First-principles data

Q: What does hybrid DFT (HSE06) give for La on Hf's site next to Zr on Hf's site in monoclinic HfO2 in P21/c?
A: The transition level above valence band (+2/+1) is 0.21 eV, the transition level below conduction band (+2/+1) is 5.48 eV, the transition level above valence band (+1/0) is 0.31 eV, the transition level below conduction band (+1/0) is 5.38 eV, the transition level above valence band (0/-1) is 0.74 eV and the transition level below conduction band (0/-1) is 4.95 eV.